DFT results

According to r2SCAN meta-GGA, In5Al2GaN8 (Cm) has a conventional cell volume (32 atoms) of 435.3 Å³ and a volume per atom of 13.60 Å³.
According to DFT (PBEsol), Ag2CuTaTe4 (P-42m, #111) has a unit cell volume (8 atoms) of 232.7 Å³.
At the rVV10 level, Zr3Se4Te2 (P3m1, #156) shows a cell volume V of 250.4 Å³ and a number of formula units Z of 1.
At the HSE06 hybrid DFT level, Sc6Se5 (C2/m) shows a cell volume (Z = 2) of 461.9 Å³.
At the r2SCAN+rVV10 level, LuAlSe3 (Pnma) shows a volume of the unit cell of 512.2 Å³, a number of atoms in the cell of 20 and a volume per atom of 25.61 Å³.
At the PBEsol+D3(BJ) level, Ba2AsBr (R-3m, #166) shows a cell volume (hexagonal axes, 12 atoms) of 421.4 Å³.
According to r2SCAN meta-GGA, AgCuS4 (P2/c, #13) has a volume of the conventional unit cell of 232.8 Å³ and a number of formula units Z of 2.
At the r2SCAN meta-GGA level, NaTlSn2 (C2221, #20) shows a conventional cell volume of 502.1 Å³ and a number of atoms in the cell of 16.